DFT results

formula & space group & theory & remark & phonon cut-off frequency ν_max [cm-1] \\
\hline
Ba2LaF8 & Immm, No. 71 & DFT (r2SCAN) & has imaginary modes; may be too low, without LO-TO splitting & 394 \\